NbGe6 in P6/mmm was studied in r2SCAN meta-GGA, where its volume of the conventional unit cell (Z = 1) equals 134.1 Å³.